Q: What does GLLB-SC give for Zn2BeS3 (P3m1, No. 156)?
A: The directional harmonic mean hole mass ⟨1/mh*⟩⁻¹ is 0.478 mₑ.

Task: estimate the PBEsol result for Zn2HgCdS4 (Cm, No. 8) (-3% biaxial strain in the (100) plane).
Answer: directional harmonic mean hole mass ⟨1/mh*⟩⁻¹ 0.272 mₑ, energy relative to the unstrained structure 14.70 meV/atom and avg. in-plane stress (+ = tension) -3.485 GPa

Q: What does mBJ give for rutile SnO2 (P42/mnm, No. 136) (+0.75% biaxial strain in the (001) plane)?
A: The directional harmonic mean hole mass ⟨1/mh*⟩⁻¹ is 1.727 mₑ.

Measurements on unstrained B (β-rhombohedral, R-3m) find a hole mass of 1.8 m_e.
Q: What does PBEsol give for alpha-rhombohedral B (-3% biaxial strain in the (0001) plane)?
A: The directional harmonic mean hole mass ⟨1/mh*⟩⁻¹ is 0.245 mₑ, the energy relative to the unstrained structure is 27.33 meV/atom and the avg. in-plane stress (+ = tension) is -20.15 GPa.